Simulation summary

Within rigid-ion Morse (force field), ordered Sn0.25Si0.75O2 (Immm, No. 71) (ε_[100] = -0.75%, uniaxial) is found to have an energy relative to the unstrained structure of 0.650 meV per atom and a uniaxial stress (+ tensile, − compressive) of -3.036 GPa. VPdPt (Pmmm, No. 47) (superlattice, 1/1 stacking) was studied in DFT (PBEsol), where its DOS within ~0.4 eV of EF equals 0.761 states/eV per atom, its polycrystalline shear modulus in the Voigt-Reuss-Hill approximation equals 112.4 GPa, its Young's modulus E in the Hill approximation equals 293.6 GPa, its Hill-averaged Poisson ratio equals 0.306, its speed of sound (longitudinal, polycrystalline) equals 5.368 km s⁻¹ and its polycrystalline shear wave velocity equals 2.840 km s⁻¹. SrRh12B6 (R-3m) was studied in DFT (r2SCAN), where its density of states at the Fermi energy equals 0.77 per eV per atom. Within DFT (r2SCAN), Cs3KHg2F8 (P-3m1, No. 164) is found to have a formation enthalpy of -2.32 eV atom⁻¹. Within r2SCAN+U shifted to the HSE06 gap, Sr2GaWO6 (P2_1/c, No. 14) is found to have a n(589 nm, E ⊥ ab) of 1.49, an index of refraction for a-polarized light (589 nm) of 1.84 and a refractive index at 589 nm for light polarized along b of 1.87. SrLaAgZn (F-43m, No. 216) was studied in DFT (r2SCAN), where its n(La 5d) per atom summed over filled states equals 2.8, its centre of gravity of the occupied La 5d states with respect to the Fermi energy equals -1.44 eV, its n(La 4f) per atom summed over filled states equals 0.1, its centre of gravity of the occupied La 4f states with respect to the Fermi energy equals -1.06 eV, its n(Ag 4d) per atom summed over filled states equals 9.8 and its centre of gravity of the occupied Ag 4d states with respect to the Fermi energy equals -4.90 eV. La4FeOS6 (Cm, No. 8) was studied in DFT (r2SCAN), where its n(O 2p) per atom summed over filled states equals 4.7, its normalized first moment of the occupied O 2p projected density of states about the VBM equals -4.04 eV, its n(S 3p) per atom summed over filled states equals 4.7 and its normalized first moment of the occupied S 3p projected density of states about the VBM equals -2.68 eV. a-Dy0.7Hf0.3O1.65 on GaN was studied in r2SCAN with hybrid band edges (remark: a learned potential made the glass; this method failed a lab check: barrier for electrons; 4f levels left out), where its electron tunneling barrier equals 1.445 eV. Within DFT (r2SCAN), LaMg2Al (F-43m, No. 216) is found to have a ⟨q_Bader⟩(La) of 0.72 e, a ⟨q_Bader⟩(Mg) of 0.71 e and a ⟨q_Bader⟩(Al) of -2.14 e. the YCo5(11-21)/Sn(110) interface was studied in r2SCAN+rVV10, where its work per unit area to separate the interface into two free surfaces equals 2.66 J/m^2, its shortest interatomic distance across the interface equals 2.58 Å and its Φ(film) − Φ(substrate) equals -0.528 eV. Within DFT (r2SCAN), Ti2Co (Cmcm) is found to have an electric field gradient Vzz at Co of 1.61 ×10²¹ V/m², a cobalt electric field gradient (EFG) asymmetry parameter of 0.33, an absolute value of the nuclear quadrupole coupling constant of cobalt of 16.4 MHz and a highest NQR transition frequency for Co of 3.47 MHz. KGeBS4 (P21) was studied in DFT (r2SCAN), where its hull distance equals 0.0 meV per atom, its cohesive energy per atom equals 4.02 eV atom⁻¹ and its density ρ equals 2.51 g/cm³.